{"compound": "cubic magnesium zinc sulfide (Mg₃ZnS₄)", "space_group": "P4̄3m, #215", "system": "N-on-S substitution, in the growth that favours it most", "method": "r2SCAN with HSE06 band edges", "defect formation energy at the valence band maximum (q = +2) [eV]": 2.07, "defect formation energy at the valence band maximum (q = 0) [eV]": 2.86, "defect formation energy at the valence band maximum (q = -1) [eV]": 4.00}
{"compound": "Sc5SiTe4", "space_group": "I4/m", "method": "r²SCAN", "electronic DOS in a window of about ±0.4 eV centered on the Fermi energy [states/eV per atom]": 0.520}
{"compound": "triclinic Co₁₃Ir₂ intermetallic", "space_group": "P1̄, #2", "system": "(12̄1)-oriented surface, Co₁₃Ir₂ termination above Co₁₃Ir₂", "method": "r²SCAN", "work function Φ [eV]": 5.1}
{"compound": "CdZr3C2", "space_group": "P63/mmc", "method": "PET-OMat-S (machine-learned potential)", "compression modulus [GPa]": 118}
{"compound": "cubic SrCaZnIn intermetallic", "space_group": "F4̄3m, #216", "method": "r²SCAN", "interband contribution to ε_2 at 0.5 eV": 41, "interband contribution to ε_2 at 0.75 eV": 23, "interband contribution to ε_2 at 1 eV": 14, "interband contribution to ε_2 at 1.25 eV": 14, "interband contribution to ε_2 at 1.5 eV": 15, "interband contribution to ε_2 at 2 eV": 12}
{"compound": "cubic zirconium germanide (ZrGe)", "space_group": "F4̄3m, #216", "method": "LDA", "remark": "doubtful: the gap is so narrow that the bands may be crossed or inverted", "calculated minimum direct band gap [eV]": 0.029}
{"compound": "orthorhombic Bi₂GeO₅", "space_group": "Cmc2₁, #36", "method": "r²SCAN", "avg. on-site spring constant k of Bi [N/m]": 197, "avg. on-site spring constant k of Ge [N/m]": 546, "avg. on-site spring constant k of O [N/m]": 197}
{"compound": "α-In₂Se₃ monolayer (tetrahedral In down) in contact with Zn(0001)", "method": "r2SCAN+rVV10", "work of separation without relaxation [J/m2]": 0.323, "equilibrium interlayer distance d_eq [Å]": 3.32, "contact work function [eV]": 4.34, "change in E_vac after adding the 2D layer [eV]": 1.24}
{"compound": "tetragonal Li₂CN₂(101)/tetragonal LaOF(101) stack", "method": "r2SCAN+rVV10 with HSE06 band edges", "valence band offset (Li₂CN₂ relative to LaOF) [eV]": 1.31, "conduction band offset (Li₂CN₂ relative to LaOF) [eV]": -0.166}
{"compound": "hexagonal YSF(101̄0)/cubic SrTiO₃(110) stack", "method": "r2SCAN+rVV10 with HSE06 band edges", "valence band offset (YSF relative to SrTiO₃) [eV]": 1.91, "conduction band offset (YSF relative to SrTiO₃) [eV]": 2.10}
{"compound": "monoclinic CH₄LiN₃", "space_group": "P2₁/c, #14", "system": "at 300 K", "method": "r2SCAN+rVV10", "phonon thermal conductivity along b [W/mK]": 4.1}
{"compound": "Sc2GeTe4", "space_group": "C2/m", "system": "Ge on Te's site, site 4i at 0.37 0 0.02", "method": "r2SCAN+rVV10 with HSE06 band edges", "remark": "further charges may be stable", "no. of unpaired e⁻ (charge +2)": 0.00, "no. of unpaired e⁻ (charge -1)": 1, "no. of unpaired e⁻ (charge -2)": 0.00}